LaPRh in I41md / vdW-DF3-opt2 / unit cell volume (Z = 4) 244.5 Å³
berndtite (tin disulfide) in P-3m1 / PBE+D3 / unit cell volume 70.76 Å³ / number of formula units Z 1
Ni2SeTeY7 in Imm2 / PET-OMat-S (machine-learned potential) / volume of the conventional unit cell 560.5 Å³ / number of formula units Z 2
NbSn4Ta in I422 / HSE12s / cell volume V 265.4 Å³ / number of formula units Z 2 / volume per atom 22.12 Å³
NiPdS2 in P42/m / PBE / unit cell volume (Z = 4) 259.5 Å³
In2Mg3P4 in P-42c / r²SCAN / volume of the conventional unit cell 424.8 Å³ / number of formula units Z 2
AgBa2O5Ta in R3 / r²SCAN / unit cell volume (hexagonal axes, Z = 9) 1408 Å³ / volume per atom 17.38 Å³
Ge2BSb in I-42d / r²SCAN / unit cell volume (Z = 4) 322.4 Å³